tetragonal YbCsBr3 in P4/mbm, no. 127 by GGA-PBE → net moment per formula unit 0.00 μB
monoclinic Cu2Zn3As3O12 in C2/c, no. 15 by r2SCAN+U → net moment per formula unit 0.00 μB
tetragonal Cu5Co in P4/mmm, no. 123 by vdW-DF-C09 (remark: another spin order may be lower) → net moment per formula unit 1.63 μB
Ni4TiGeO8 in F-43m by r²SCAN → net moment per formula unit 0.00 μB